First-principles data

Compound	Symmetry	System	Theory	Barrier height for migration [eV]
SrSi2O5	Cmce	V_Sr migration, ion charge: 2, path: the easiest	HSE06 on a learned potential's paths	2.50